Simulation summary

* Na$_{23}$In(CN$_{2}$)$_{12}$ (#8): DFT (r2SCAN) unit cell volume (120 atoms) 1573 Å³, volume per atom 13.11 Å³
* Yb$_{3}$Ag$_{2}$ (#127): DFT (r2SCAN) unit cell volume 265.7 Å³, number of formula units Z 2
* Sc$_{3}$Cu$_{3}$SeS$_{5}$ (#157): hybrid DFT (HSE06) unit-cell volume (12 atoms) 226.9 Å³
* Zr$_{5}$BN$_{4}$ (#12): DFT (r2SCAN) cell volume (Z = 2) 251.2 Å³, volume per atom 12.56 Å³
* La$_{3}$Mg$_{4}$Sn$_{4}$ (#71): DFT (PBEsol) cell volume 579.5 Å³, number of formula units Z 2
* KLiSi2O5 (P21): DFT (r2SCAN) unit cell volume (Z = 2) 240.3 Å³
* Ti$_{6}$In$_{2}$Al$_{2}$N$_{3}$ (#166): DFT (r2SCAN) volume of the unit cell (hexagonal axes) 557.7 Å³, number of formula units Z 3
* LaPa$_{3}$As (#139): DFT (r2SCAN) unit cell volume (20 atoms) 510.2 Å³, volume per atom 25.51 Å³
* MoGeSi (#107): DFT-LDA unit cell volume 83.68 Å³, number of formula units Z 2
* PtCo$_{3}$Al$_{4}$ (#123): vdW-DF3-opt1 unit cell volume 96.40 Å³, number of formula units Z 1, volume per atom 12.05 Å³
* In$_{2}$ScAlN$_{4}$ (#8): DFT (PBE) volume of the conventional unit cell 227.6 Å³, number of atoms in the cell 16
* CuAu-ordered InGaP2 (P-4m2): GFN1-xTB (tight binding) conventional cell volume 96.25 Å³, number of formula units Z 1
* Mn (#229): MEAM (force field) unit-cell volume (2 atoms) 24.94 Å³
* Pd$_{8}$BiP$_{3}$ (#8): hybrid DFT (HSE06) unit cell volume (24 atoms) 380.8 Å³, volume per atom 15.87 Å³
* MgZnTe$_{2}$ (#8): WC volume of the conventional unit cell 250.1 Å³, number of formula units Z 2, volume per atom 31.26 Å³
* Mg$_{4}$PdAg (#123): r²SCAN+SOC unit cell volume (6 atoms) 111.2 Å³, volume per atom 18.53 Å³
* HfCrN (#129): DFT (PBEsol) volume of the conventional unit cell (6 atoms) 69.69 Å³, volume per atom 11.62 Å³
* Sr2Mg2ZnCu3Si4 (Cm): DFT (PBEsol) conventional cell volume (Z = 2) 436.0 Å³
* AlNbO$_{4}$ (#13): MACE-MPA-0+D3(BJ) (machine-learned potential) unit cell volume 123.3 Å³, number of atoms in the cell 12
* NbSn$_{2}$Se$_{2}$S$_{4}$ (#12): rVV10 unit cell volume 433.2 Å³, number of atoms in the cell 18
* 1T-PtSe2 (P-3m1): r²SCAN+D3(BJ) unit cell volume (Z = 1) 63.10 Å³, volume per atom 21.03 Å³
* Zr$_{2}$WGe$_{2}$ (#127): DFT (r2SCAN) volume of the conventional unit cell 177.6 Å³, number of atoms in the cell 10
* monoclinic Ba$_{2}$BiTaO$_{6}$: SevenNet-l3i5 (machine-learned potential) conventional cell volume (Z = 2) 324.8 Å³
* Zr3Co3GeSi2 (P-6): DFT-LDA volume of the conventional unit cell (Z = 1) 127.9 Å³
* Ag$_{2}$CeYSe$_{4}$ (#12): PET-OMat-S (machine-learned potential) unit cell volume (16 atoms) 400.8 Å³
* Ta$_{4}$W$_{2}$Mo$_{3}$ (#164): DFT-LDA cell volume 144.3 Å³, number of formula units Z 1, volume per atom 16.03 Å³
* 24R-SiC: hybrid DFT (HSE06) conventional cell volume (hexagonal axes, Z = 24) 493.4 Å³
* Y$_{3}$ScNi$_{8}$ (#160): DFT (r2SCAN) volume of the unit cell (hexagonal axes) 527.0 Å³, number of formula units Z 3
* SrIn$_{2}$O$_{4}$ (#62): hybrid DFT (HSE06) conventional cell volume (28 atoms) 370.4 Å³, volume per atom 13.23 Å³
* NaLiTaNbO$_{6}$ (#146): DFT (PBE) cell volume (hexagonal axes) 375.3 Å³, number of formula units Z 3
* Cs$_{3}$TlF$_{4}$ (#139): DFT (r2SCAN) conventional cell volume (Z = 4) 755.8 Å³
* Cs$_{2}$TlSb (#44): DFT (r2SCAN) unit-cell volume (Z = 2) 367.0 Å³